First-principles data

compound  symmetry  system  theory  transition level above valence band (+1/-1) [eV]  transition level below conduction band (+1/-1) [eV]
CdGaSbS  #160  F replacing S  r²SCAN+rVV10 with HSE06 band edges  0.49  0.42